First-principles data

In4Al4Se3S5 (Cc)
functional: r2SCAN
D_calc: 3.72 g/cm^3
energy relative to the most stable decomposition products: 60 meV atom⁻¹
cohesive energy: 3.78 eV/atom

tetragonal Mg4Pt5Zn (P4/mmm, No. 123)
functional: r2SCAN
interband ε2 averaged over 800–2500 nm: 20

rhombohedral MgSb2Te4 (R-3m, No. 166)
functional: HSE06
calculated smallest direct gap: 0.76 eV

triclinic C14H32N2O8P2 (P-1, No. 2)
functional: r2SCAN+rVV10
G: 5.9 GPa
elastic modulus (E): 15.3 GPa
Poisson's ratio (μ): 0.28
D_calc: 1.38 g/cm^3
bulk modulus B: 11.3 GPa
universal anisotropy index A^U: 1.0

rhombohedral AuGeP (R3m, No. 160)
functional: r2SCAN
principal component of the electric field gradient at the germanium site: -11.8 ×10²¹ V/m²
EFG asymmetry parameter η at the Ge site: 0.00
magnitude of the Ge quadrupole coupling constant: 55.9 MHz
position of the highest-frequency peak in the germanium NQR spectrum: 9.32 MHz
principal component of the electric field gradient at the phosphorus site: -2.74 ×10²¹ V/m²
EFG asymmetry parameter η at the P site: 0.00

CuIn3Se5 (P1)
functional: r2SCAN+rVV10 shifted to the HSE06 gap
calculated absorption onset energy minus bandgap: 0.07 eV
energy at which direct absorption first reaches 10 per micrometre: 2.42 eV
coefficient of direct absorption for 589 nm light: 6.9 per μm
ideal PCE at 0.5 μm absorber thickness (direct transitions only): 30.8 %

hexagonal EuGaGe (P63/mmc, No. 194)
functional: r2SCAN
Eu 5d electron count per atom (filled states): 1.7
DOS-weighted average of E − EF over occupied Eu 5d states: -3.04 eV
Eu 4f electron count per atom (filled states): 6.8
DOS-weighted average of E − EF over occupied Eu 4f states: -0.41 eV
Ga 4s electron count per atom (filled states): 1.0
DOS-weighted average of E − EF over occupied Ga 4s states: -7.01 eV

Hg2BiSbO6 (R-3)
functional: PBEsol
effective mass of electrons: 0.56 m_e

Sr2VO4 (Pna21)
functional: r2SCAN+U
me* (DOS): 7.5 m_e
effective density of states in the conduction band at 300 K: 5.1e+20 cm⁻³
separation between the lowest conduction band and the next one of the same spin: 0.00 eV
density of states effective mass of holes: 21 m_e
effective valence band density of states (300 K): 2.5e+21 cm⁻³
separation of the two highest valence bands in the VBM spin channel: 0.00 eV

rhombohedral Ga3VZn3 (R-3m, No. 166), Al_Zn, 1 in 12
functional: HISS+SOC
D(E) averaged from about 0.4 eV below to about 0.4 eV above EF: 0.240 states/eV per atom

ZnIn2SnO6 (R3), holes
functional: HSE06 + spin-orbit coupling
Seebeck coefficient α for a doping density of 1e+18/cm³ at 300 K: 810 uV/K
Seebeck coefficient α for a doping density of 1e+19/cm³ at 300 K: 612 uV/K
Seebeck coefficient α for a doping density of 1e+20/cm³ at 300 K: 414 uV/K
Seebeck coefficient α for a doping density of 1e+21/cm³ at 300 K: 219 uV/K

tetragonal As2SbSr4 (I-42d, No. 122)
functional: r2SCAN+rVV10
orbital-resolved DOS at EF for Sr 4d (eV⁻¹ per Sr atom): 0.32
orbital-resolved DOS at EF for Sb 5s (eV⁻¹ per Sb atom): 0.010
orbital-resolved DOS at EF for Sb 5p (eV⁻¹ per Sb atom): 1.76
orbital-resolved DOS at EF for As 4s (eV⁻¹ per As atom): 0.007
orbital-resolved DOS at EF for As 4p (eV⁻¹ per As atom): 1.34

rhombohedral Bi2GeSe5Sn (R3m, No. 160)
functional: r2SCAN
remark: doubtful: it includes the strain energy of another functional's geometry
E_f: -0.3 eV/atom

tetragonal dicalcium silicate (P4/mmm, No. 123)
functional: r2SCAN
D_calc: 3.86 g/cm^3
energy relative to the most stable decomposition products: 185 meV atom⁻¹
cohesive energy: 6.03 eV/atom
measured: Ca2SiO4 (phase not stated): density 2.97 g/cm³ (293 K, approximate)

tetragonal Ca3In12Sn (P4/mmm, No. 123)
functional: r2SCAN
cell volume per atom: 26 Å³ per atom

tetragonal N2OSr3Zn (P4/mmm, No. 123)
functional: r2SCAN
Frohlich coupling strength for holes: 2.39
polaron binding energy for holes: 114 meV
effective mass of the hole polaron: 1.6 m_e
averaged LO-phonon energy ELO: 46 meV

Ia-3 Sc2O3(110) on Fm-3m SrTe(100), fit 2
functional: r2SCAN+rVV10
W_sep: 0.893 J/m²
shortest interatomic distance across the interface: 2.58 Å
interface dipole potential step ΔV: -0.984 eV

PbS(111) grown on NdCuS2(001)
functional: r2SCAN+rVV10 with HSE06 band edges
remark: 4f levels left out
valence band offset ΔEv (positive if lower in the substrate): 1.15 eV

monoclinic Bi4Pd4Zr3 (Pm, No. 6)
functional: r2SCAN
average Bader volume of Zr: 15.9 Å^3
average Bader volume of Pd: 21.2 Å^3
average Bader volume of Bi: 29.3 Å^3

CaMg2Te3 (Immm)
functional: TASK
hole effective mass (harmonic mean over directions): 0.420 m_e

orthorhombic Al6As5BP2 (Imm2, No. 44), +1% biaxial strain in the (001) plane, other dimensions held
functional: PBEsol
effective mass of electrons: 0.32 m_e

CH2N4O (P41212)
functional: r2SCAN+rVV10 shifted to the HSE06 gap
n(E ⊥ c) at 589 nm: 1.73
refractive index along the c axis at 589 nm: 1.60

tetragonal CeCoIn5 (P4/mmm, No. 123)
functional: r2SCAN
real part of the dielectric function at 633 nm: -1.8
absorptive part ε2 of the complex permittivity for 633 nm light: 29

monoclinic Cl8NSc5 (C2/m, No. 12)
functional: r2SCAN
bulk modulus B: 34.6 GPa